Crystal & Symmetry & Theory & Result \\
\hline
PdAg2F6 & P-31m & vdW-DF3-opt1 & unit-cell volume 126.2 Å³; number of atoms in the cell 9 \\
B1 titanium monocarbide & - & GGA-PBE & conventional cell volume 81.42 Å³; number of formula units Z 4 \\